## intermetallic Ba3Ir2Sn4 [C2/m, no. 12]
r²SCAN results
remark: metallic, and in good metals electrons carry most of the heat
bulk-to-shear modulus ratio: 2.23
speed of longitudinal sound waves: 3.02 km/s
transverse elastic wave velocity vt: 1.60 km/s
Debye sound velocity vD: 1.79 km/s
Debye temperature (ΘD): 171 K
minimum lattice contribution to the thermal conductivity: 0.36 W m⁻¹ K⁻¹

## intermetallic CrPd6Al [Cmmm, no. 65]
r²SCAN results
remark: metallic, and in good metals electrons carry most of the heat
bulk-to-shear modulus ratio: 3.06
speed of longitudinal sound waves: 4.92 km/s
transverse elastic wave velocity vt: 2.35 km/s
Debye sound velocity vD: 2.64 km/s
Debye temperature (ΘD): 321 K
minimum lattice contribution to the thermal conductivity: 0.89 W m⁻¹ K⁻¹

## D019 CrCo3 [P6_3/mmc, no. 194]
r²SCAN results
remark: metallic, and in good metals electrons carry most of the heat
bulk-to-shear modulus ratio: 1.42
speed of longitudinal sound waves: 6.16 km/s
transverse elastic wave velocity vt: 3.71 km/s
Debye sound velocity vD: 4.11 km/s
Debye temperature (ΘD): 548 K
minimum lattice contribution to the thermal conductivity: 1.5 W m⁻¹ K⁻¹

## Ga2AlAsTe3 [Cm, no. 8]
r²SCAN+rVV10 results
bulk-to-shear modulus ratio: 1.62
speed of longitudinal sound waves: 3.91 km/s
transverse elastic wave velocity vt: 2.28 km/s
Debye sound velocity vD: 2.52 km/s
Debye temperature (ΘD): 246 K
minimum lattice contribution to the thermal conductivity: 0.51 W m⁻¹ K⁻¹

## intermetallic La2RhSn4 [Amm2, no. 38]
r²SCAN results
remark: metallic, and in good metals electrons carry most of the heat
bulk-to-shear modulus ratio: 1.98
speed of longitudinal sound waves: 3.86 km/s
transverse elastic wave velocity vt: 2.12 km/s
Debye sound velocity vD: 2.37 km/s
Debye temperature (ΘD): 234 K
minimum lattice contribution to the thermal conductivity: 0.50 W m⁻¹ K⁻¹

## intermetallic BaCuIn6 [P4/mmm, no. 123]
r²SCAN results
remark: metallic, and in good metals electrons carry most of the heat
bulk-to-shear modulus ratio: 1.92
speed of longitudinal sound waves: 3.42 km/s
transverse elastic wave velocity vt: 1.90 km/s
Debye sound velocity vD: 2.11 km/s
Debye temperature (ΘD): 211 K
minimum lattice contribution to the thermal conductivity: 0.45 W m⁻¹ K⁻¹

## intermetallic Ca2Pt3Al [R-3m, no. 166]
r²SCAN results
remark: metallic, and in good metals electrons carry most of the heat
bulk-to-shear modulus ratio: 2.20
speed of longitudinal sound waves: 4.40 km/s
transverse elastic wave velocity vt: 2.34 km/s
Debye sound velocity vD: 2.61 km/s
Debye temperature (ΘD): 294 K
minimum lattice contribution to the thermal conductivity: 0.72 W m⁻¹ K⁻¹

## hafnium germanide Hf5Ge4 [Pnma, no. 62]
r²SCAN results
remark: metallic, and in good metals electrons carry most of the heat
bulk-to-shear modulus ratio: 1.72
speed of longitudinal sound waves: 4.56 km/s
transverse elastic wave velocity vt: 2.61 km/s
Debye sound velocity vD: 2.90 km/s
Debye temperature (ΘD): 326 K
minimum lattice contribution to the thermal conductivity: 0.78 W m⁻¹ K⁻¹

## BaTi4(PO4)6 [R-3]
r²SCAN results
bulk-to-shear modulus ratio: 1.23
speed of longitudinal sound waves: 6.71 km/s
transverse elastic wave velocity vt: 4.19 km/s
Debye sound velocity vD: 4.61 km/s
Debye temperature (ΘD): 581 K
minimum lattice contribution to the thermal conductivity: 1.5 W m⁻¹ K⁻¹

## C8H6Cl4CuN4 [P2_1/c, no. 14]
r²SCAN+rVV10 results
bulk-to-shear modulus ratio: 1.96
speed of longitudinal sound waves: 3.71 km/s
transverse elastic wave velocity vt: 2.04 km/s
Debye sound velocity vD: 2.28 km/s
Debye temperature (ΘD): 294 K
minimum lattice contribution to the thermal conductivity: 0.81 W m⁻¹ K⁻¹

## U4Tc7Si6 [Im-3m]
r²SCAN results
remark: metallic, and in good metals electrons carry most of the heat
bulk-to-shear modulus ratio: 1.79
speed of longitudinal sound waves: 5.42 km/s
transverse elastic wave velocity vt: 3.07 km/s
Debye sound velocity vD: 3.41 km/s
Debye temperature (ΘD): 401 K
minimum lattice contribution to the thermal conductivity: 1.0 W m⁻¹ K⁻¹

## intermetallic Mg2Au2In [P4/mbm, no. 127]
r²SCAN results
remark: metallic, and in good metals electrons carry most of the heat
bulk-to-shear modulus ratio: 2.69
speed of longitudinal sound waves: 3.53 km/s
transverse elastic wave velocity vt: 1.76 km/s
Debye sound velocity vD: 1.97 km/s
Debye temperature (ΘD): 218 K
minimum lattice contribution to the thermal conductivity: 0.54 W m⁻¹ K⁻¹

## C5H10N7NaO2 [P-1, no. 2]
r²SCAN+rVV10 results
bulk-to-shear modulus ratio: 2.32
speed of longitudinal sound waves: 4.65 km/s
transverse elastic wave velocity vt: 2.44 km/s
Debye sound velocity vD: 2.72 km/s
Debye temperature (ΘD): 389 K
minimum lattice contribution to the thermal conductivity: 1.2 W m⁻¹ K⁻¹

## intermetallic Mg3Zr2In3 [Pmmm, no. 47]
r²SCAN results
remark: metallic, and in good metals electrons carry most of the heat
bulk-to-shear modulus ratio: 1.41
speed of longitudinal sound waves: 5.03 km/s
transverse elastic wave velocity vt: 3.04 km/s
Debye sound velocity vD: 3.36 km/s
Debye temperature (ΘD): 360 K
minimum lattice contribution to the thermal conductivity: 0.80 W m⁻¹ K⁻¹

## lanthanum silver gold germanide La2AgAuGe2 [P3m1, no. 156]
r²SCAN results
remark: metallic, and in good metals electrons carry most of the heat
bulk-to-shear modulus ratio: 1.89
speed of longitudinal sound waves: 4.04 km/s
transverse elastic wave velocity vt: 2.25 km/s
Debye sound velocity vD: 2.50 km/s
Debye temperature (ΘD): 259 K
minimum lattice contribution to the thermal conductivity: 0.57 W m⁻¹ K⁻¹

## intermetallic Mo2Rh3Ir3 [Amm2, no. 38]
r²SCAN results
remark: metallic, and in good metals electrons carry most of the heat
bulk-to-shear modulus ratio: 1.92
speed of longitudinal sound waves: 5.97 km/s
transverse elastic wave velocity vt: 3.31 km/s
Debye sound velocity vD: 3.69 km/s
Debye temperature (ΘD): 454 K
minimum lattice contribution to the thermal conductivity: 1.2 W m⁻¹ K⁻¹

## Sr2FeO3Cl [P4/nmm, no. 129]
r²SCAN+U results
bulk-to-shear modulus ratio: 1.60
speed of longitudinal sound waves: 5.40 km/s
transverse elastic wave velocity vt: 3.15 km/s
Debye sound velocity vD: 3.49 km/s
Debye temperature (ΘD): 414 K
minimum lattice contribution to the thermal conductivity: 1.0 W m⁻¹ K⁻¹

## intermetallic CaAgAu2Zn2 [P-3m1, no. 164]
r²SCAN results
remark: metallic, and in good metals electrons carry most of the heat
bulk-to-shear modulus ratio: 2.51
speed of longitudinal sound waves: 3.39 km/s
transverse elastic wave velocity vt: 1.73 km/s
Debye sound velocity vD: 1.94 km/s
Debye temperature (ΘD): 216 K
minimum lattice contribution to the thermal conductivity: 0.53 W m⁻¹ K⁻¹

## La4Al3Sn [Pmm2]
r²SCAN results
remark: metallic, and in good metals electrons carry most of the heat
bulk-to-shear modulus ratio: 1.80
speed of longitudinal sound waves: 4.13 km/s
transverse elastic wave velocity vt: 2.33 km/s
Debye sound velocity vD: 2.60 km/s
Debye temperature (ΘD): 247 K
minimum lattice contribution to the thermal conductivity: 0.50 W m⁻¹ K⁻¹

## Sr2NdSbO6 [P21/c]
r²SCAN results
bulk-to-shear modulus ratio: 2.03
speed of longitudinal sound waves: 6.12 km/s
transverse elastic wave velocity vt: 3.34 km/s
Debye sound velocity vD: 3.72 km/s
Debye temperature (ΘD): 452 K
minimum lattice contribution to the thermal conductivity: 1.2 W m⁻¹ K⁻¹

## K2Tl2IrO6 [C2/m]
r²SCAN results
remark: metallic, and in good metals electrons carry most of the heat
bulk-to-shear modulus ratio: 2.09
speed of longitudinal sound waves: 3.86 km/s
transverse elastic wave velocity vt: 2.09 km/s
Debye sound velocity vD: 2.33 km/s
Debye temperature (ΘD): 274 K
minimum lattice contribution to the thermal conductivity: 0.70 W m⁻¹ K⁻¹

## lithium thioantimonate(III) (Li3SbS3) [Pna2_1, no. 33]
r²SCAN results
bulk-to-shear modulus ratio: 1.67
speed of longitudinal sound waves: 4.24 km/s
transverse elastic wave velocity vt: 2.45 km/s
Debye sound velocity vD: 2.72 km/s
Debye temperature (ΘD): 300 K
minimum lattice contribution to the thermal conductivity: 0.70 W m⁻¹ K⁻¹

## titanium ruthenium germanide Ti2Ru3Ge [Cmmm, no. 65]
r²SCAN results
remark: metallic, and in good metals electrons carry most of the heat
bulk-to-shear modulus ratio: 1.91
speed of longitudinal sound waves: 6.60 km/s
transverse elastic wave velocity vt: 3.66 km/s
Debye sound velocity vD: 4.08 km/s
Debye temperature (ΘD): 504 K
minimum lattice contribution to the thermal conductivity: 1.3 W m⁻¹ K⁻¹

## cesium gadolinium sulfide CsGdS2 [P6_3/mmc, no. 194]
r²SCAN+rVV10 results
bulk-to-shear modulus ratio: 1.71
speed of longitudinal sound waves: 4.03 km/s
transverse elastic wave velocity vt: 2.31 km/s
Debye sound velocity vD: 2.57 km/s
Debye temperature (ΘD): 248 K
minimum lattice contribution to the thermal conductivity: 0.51 W m⁻¹ K⁻¹

## Sc2ZrIr [Cmcm]
r²SCAN results
remark: metallic, and in good metals electrons carry most of the heat
bulk-to-shear modulus ratio: 3.03
speed of longitudinal sound waves: 4.08 km/s
transverse elastic wave velocity vt: 1.95 km/s
Debye sound velocity vD: 2.19 km/s
Debye temperature (ΘD): 236 K
minimum lattice contribution to the thermal conductivity: 0.58 W m⁻¹ K⁻¹

## K2EuGeSe5 [P2_1/c, no. 14]
r²SCAN+rVV10 results
bulk-to-shear modulus ratio: 1.99
speed of longitudinal sound waves: 3.24 km/s
transverse elastic wave velocity vt: 1.78 km/s
Debye sound velocity vD: 1.98 km/s
Debye temperature (ΘD): 193 K
minimum lattice contribution to the thermal conductivity: 0.41 W m⁻¹ K⁻¹

## Hf5Si4 [P41212]
r²SCAN results
remark: metallic, and in good metals electrons carry most of the heat
bulk-to-shear modulus ratio: 1.61
speed of longitudinal sound waves: 5.16 km/s
transverse elastic wave velocity vt: 3.01 km/s
Debye sound velocity vD: 3.34 km/s
Debye temperature (ΘD): 382 K
minimum lattice contribution to the thermal conductivity: 0.92 W m⁻¹ K⁻¹

## platinum indium sulfide Pt5In2S6 [P2_1/c, no. 14]
r²SCAN results
bulk-to-shear modulus ratio: 3.13
speed of longitudinal sound waves: 3.39 km/s
transverse elastic wave velocity vt: 1.61 km/s
Debye sound velocity vD: 1.81 km/s
Debye temperature (ΘD): 196 K
minimum lattice contribution to the thermal conductivity: 0.49 W m⁻¹ K⁻¹

## Mg8B5N10I [Imma, no. 74]
r²SCAN results
bulk-to-shear modulus ratio: 2.99
speed of longitudinal sound waves: 6.95 km/s
transverse elastic wave velocity vt: 3.34 km/s
Debye sound velocity vD: 3.76 km/s
Debye temperature (ΘD): 456 K
minimum lattice contribution to the thermal conductivity: 1.3 W m⁻¹ K⁻¹

## copper magnesium indium telluride CuMgInTe3 [Cm, no. 8]
r²SCAN+rVV10 results
bulk-to-shear modulus ratio: 2.64
speed of longitudinal sound waves: 3.66 km/s
transverse elastic wave velocity vt: 1.83 km/s
Debye sound velocity vD: 2.06 km/s
Debye temperature (ΘD): 195 K
minimum lattice contribution to the thermal conductivity: 0.41 W m⁻¹ K⁻¹

## intermetallic Ba4Ag3In [Pmm2, no. 25]
r²SCAN results
remark: metallic, and in good metals electrons carry most of the heat
bulk-to-shear modulus ratio: 2.33
speed of longitudinal sound waves: 2.55 km/s
transverse elastic wave velocity vt: 1.33 km/s
Debye sound velocity vD: 1.49 km/s
Debye temperature (ΘD): 133 K
minimum lattice contribution to the thermal conductivity: 0.26 W m⁻¹ K⁻¹

## CdSnSbAs [Cc, no. 9]
r²SCAN+rVV10 results
bulk-to-shear modulus ratio: 2.26
speed of longitudinal sound waves: 3.75 km/s
transverse elastic wave velocity vt: 1.98 km/s
Debye sound velocity vD: 2.21 km/s
Debye temperature (ΘD): 210 K
minimum lattice contribution to the thermal conductivity: 0.43 W m⁻¹ K⁻¹